Computed values

Q: What does PBEsol+DMFT give for ZrV2CN2 (Imm2)?
A: The coefficient of the T-linear term in the electronic heat capacity is 12.468 mJ/(mol K²).

Q: What does r²SCAN give for Co2AuSi4 (R-3m)?
A: The energy above the convex hull is 61 meV per atom, the atomization energy per atom is 4.79 eV atom⁻¹, the density of states at the Fermi level is 0.36 per eV per atom, the bare Sommerfeld coefficient is 5.95 mJ/(mol K²), the ρ is 7.35 g/cm³ and the formation energy E_f calculated with spin–orbit coupling (SOC) is -0.289 eV atom⁻¹.

Task: estimate the r²SCAN result for hexagonal Fe6Ge6Yb (P6/mmm, #191).
Answer: energy above the convex hull 0.0 meV per atom, atomization energy per atom 4.30 eV atom⁻¹, density of states at the Fermi level 0.26 per eV per atom, bare Sommerfeld coefficient 7.8 mJ/(mol K²), ρ 8.51 g/cm³ and formation energy E_f calculated with spin–orbit coupling (SOC) -0.202 eV atom⁻¹

Task: estimate the r²SCAN result for tetragonal CuRuZr4 (P4/mmm, #123).
Answer: energy above the convex hull 28 meV per atom, atomization energy per atom 5.77 eV atom⁻¹, density of states at the Fermi level 0.63 per eV per atom, bare Sommerfeld coefficient 8.82 mJ/(mol K²) and ρ 7.60 g/cm³